DFT results

r2SCAN, harmonic, at constant volume predicts that Ca₄PtO₆ (No. 167) (element: Ca) has a harmonic phonon specific heat Cph at 298 K using the r2SCAN functional of 222 J/(mol K).

r2SCAN, harmonic, at constant volume predicts that ZrZnAl₂ (No. 123) has a harmonic phonon specific heat Cph at 298 K using the r2SCAN functional of 90.4 J/(mol K).

r2SCAN+rVV10, harmonic, at constant volume predicts that KBr2Cl (C2/m) has a harmonic phonon specific heat Cph at 298 K using the r2SCAN functional of 96.8 J/(mol K).

r2SCAN, harmonic, at constant volume gives CsCaAuHg3 (P3m1) a harmonic phonon specific heat Cph at 298 K using the r2SCAN functional of 147.6 J/(mol K).

r2SCAN, harmonic, at constant volume gives LaAcAl₂O₆ (No. 225) a harmonic phonon specific heat Cph at 298 K using the r2SCAN functional of 189 J/(mol K).

r2SCAN+rVV10, harmonic, at constant volume predicts that K₆HgTeSe₃ (No. 186) (element: K) has a harmonic phonon specific heat Cph at 298 K using the r2SCAN functional of 268 J/(mol K).

r2SCAN, harmonic, at constant volume predicts that TlLaSe₂ (No. 194) (element: Tl) has a harmonic phonon specific heat Cph at 298 K using the r2SCAN functional of 97.6 J/(mol K).

r2SCAN+rVV10, harmonic, at constant volume predicts that tetragonal BiOI (No. 129) has a harmonic phonon specific heat Cph at 298 K using the r2SCAN functional of 68.7 J/(mol K).

r2SCAN, harmonic, at constant volume gives CsLaO₂ (No. 194) a harmonic phonon specific heat Cph at 298 K using the r2SCAN functional of 91.2 J/(mol K).

r2SCAN, harmonic, at constant volume predicts that hexagonal LiZnSb (No. 186) has a harmonic phonon specific heat Cph at 298 K using the r2SCAN functional of 71.1 J/(mol K).

r2SCAN, harmonic, at constant volume predicts that B2 HoHg has a harmonic phonon specific heat Cph at 298 K using the r2SCAN functional of 49.4 J/(mol K).

r2SCAN, harmonic, at constant volume gives Y₂ScB₄N (No. 194) a harmonic phonon specific heat Cph at 298 K using the r2SCAN functional of 144.0 J/(mol K).

r2SCAN, harmonic, at constant volume predicts that CoNiBe₂ (No. 225) has a harmonic phonon specific heat Cph at 298 K using the r2SCAN functional of 75.6 J/(mol K).

r2SCAN+rVV10, harmonic, at constant volume predicts that Ge₁₉Sb₄I₄ (No. 218) (element: Sb) has a harmonic phonon specific heat Cph at 298 K using the r2SCAN functional of 634 J/(mol K). In experiments on Ge38Sb8I8 (clathrate, Pm-3n), the heat capacity is 1330 J/(mol K) (300 K).

r2SCAN, harmonic, at constant volume gives LaAcO₃ (No. 156) a harmonic phonon specific heat Cph at 298 K using the r2SCAN functional of 109.0 J/(mol K).

r2SCAN, harmonic, at constant volume gives Ga₂O₃ (No. 9) a harmonic phonon specific heat Cph at 298 K using the r2SCAN functional of 91.5 J/(mol K). Experiment gives Ga2O3 (C2/m) a heat capacity of 92.15 J/(mol K) (298.15 K).

r2SCAN, harmonic, at constant volume gives RhIrAl2 (Fm-3m) a harmonic phonon specific heat Cph at 298 K using the r2SCAN functional of 88.8 J/(mol K).

r2SCAN+rVV10, harmonic, at constant volume gives ternary skutterudite Co₂Ge₃Se₃ (element: Ge) a harmonic phonon specific heat Cph at 298 K using the r2SCAN functional of 183.2 J/(mol K).

r2SCAN, harmonic, at constant volume gives MgPd (No. 123) a harmonic phonon specific heat Cph at 298 K using the r2SCAN functional of 46.2 J/(mol K).

r2SCAN, harmonic, at constant volume gives CaTa₄O₁₁ (No. 182) (at: M) a harmonic phonon specific heat Cph at 298 K using the r2SCAN functional of 299 J/(mol K).

r2SCAN, harmonic, at constant volume predicts that YPdAs (No. 189) has a harmonic phonon specific heat Cph at 298 K using the r2SCAN functional of 72.0 J/(mol K).

r2SCAN, harmonic, at constant volume gives LaTaON₂ (No. 26) a harmonic phonon specific heat Cph at 298 K using the r2SCAN functional of 98.5 J/(mol K).

r2SCAN, harmonic, at constant volume predicts that CdP4 (P21/c) has a harmonic phonon specific heat Cph at 298 K using the r2SCAN functional of 107.0 J/(mol K).

r2SCAN, harmonic, at constant volume predicts that NaScS₂ (No. 166) has a harmonic phonon specific heat Cph at 298 K using the r2SCAN functional of 90.8 J/(mol K).